We ran DFT (r2SCAN) on Sr2AgAuPd2Si4 (C222) (remark: without LO-TO splitting) and found that its maximum zone-center phonon frequency (no LO-TO splitting) is 351 1/cm. When PdZn2 (Fm-3m) is calculated with hybrid DFT (HSE06) (remark: without LO-TO splitting), the maximum zone-center phonon frequency (no LO-TO splitting) is 174 1/cm.